DFT results

Compound & Space group & Functional & Remark & Result \\
\hline
TiW2Si6 & C222 & r²SCAN & - & magnetic moment per formula unit 0.00 μB \\
AgCu2TaTe4 & P-42m & r²SCAN & - & M_tot 0.00 μB per formula unit \\
NbO2(ClO2) & P21 & r2SCAN+rVV10 & - & total magnetic moment 0.00 μB/formula unit \\
InAlP₂ & I4̄2d, no. 122 & r2SCAN+rVV10 & - & total spin moment per formula unit 0.00 μB \\
Sr₂MnAlAsO₃ & P4/nmm, no. 129 & r²SCAN & - & net magnetic moment 3.70 μB per formula unit \\
Co₃V₂O₈ & P1̄, no. 2 & GGA-PBEsol & another spin order may be lower & total spin moment per formula unit 7.00 μB \\
LiSbTe2 & Fd-3m & r²SCAN & - & net magnetic moment 0.00 μB/formula unit \\
LiTlTe & F4̄3m, no. 216 & r2SCAN+rVV10 & - & total magnetic moment per formula unit 0.00 μB \\
Pb₂MnN₂ & I4/mmm, no. 139 & LDA & another spin order may be lower & net moment per formula unit 3.0 μB \\
Hf₄MnIn & C2/c, no. 15 & r²SCAN & - & total spin moment 0.00 μB/formula unit \\
BaCaN & F-43m & r2SCAN+rVV10 & - & magnetic moment 0.00 μB per formula unit \\
Pt₂PdNi₃ & P3m1, no. 156 & LDA & another spin order may be lower & magnetic moment 2.96 μB/formula unit \\
PbMgCl₆ & P3̄1c, no. 163 & r²SCAN & - & total spin moment 0.00 μB/formula unit \\
Cr₅B₃ & I4/mcm, no. 140 & vdW-DF3-opt2 & - & magnetic moment 0.00 μB per formula unit \\
CdCrAlO4 & Imma & r²SCAN & another spin order may be lower & total magnetic moment per formula unit 3.00 μB \\
Co₅Cu₇ & Cmmm, no. 65 & BEEF-vdW & another spin order may be lower & net moment per formula unit 7.64 μB \\
KNO₂ & P2₁/c, no. 14 & r²SCAN & - & total magnetic moment 0.00 μB/formula unit \\
Fe₅Co₂Ni & R3m, no. 160 & HISS & another spin order may be lower & total magnetic moment 19.59 μB per formula unit \\
WSeBr & F4̄3m, no. 216 & HSE06+D3 & - & net magnetic moment 0.00 μB per formula unit \\
Cs2CoO3 & C2/m & r2SCAN+U & - & total magnetic moment per formula unit 0.00 μB \\
Pd₄Zn & R3̄m, no. 166 & r2SCAN+rVV10 & the magnetic order is undecided & magnetic moment 0.00 μB per formula unit \\
Ba2Mn(OH)6 & P21/c & r2SCAN+U & - & magnetic moment 0.00 μB per formula unit \\
NbCr₃C₄ & Pm3̄m, no. 221 & r²SCAN & another spin order may be lower & M_tot 6.42 μB per formula unit \\
Sr₂Mg₁₅Al₂ & R3̄m, no. 166 & r²SCAN & - & magnetic moment per formula unit 0.00 μB \\